Simulation summary

- hexagonal Gd3Mg3HgGa2 intermetallic [P-62m, no. 189]: r²SCAN bulk resistivity times mean free path along the axis where the product is largest 114 ×10⁻¹⁶ Ω m²
- MgTiRhIn [P4mm]: r²SCAN bulk resistivity times mean free path along the axis where the product is largest 45.9 ×10⁻¹⁶ Ω m²
- rhombohedral Sc4ZnAl3 intermetallic [R-3m, no. 166]: r²SCAN bulk resistivity times mean free path along the axis where the product is largest 20.7 ×10⁻¹⁶ Ω m²
- tetragonal AlCrGeO6 [P4_2nm, no. 102]: r²SCAN+U bulk resistivity times mean free path along the axis where the product is largest 157 ×10⁻¹⁶ Ω m², transport spin polarization Pt 100 %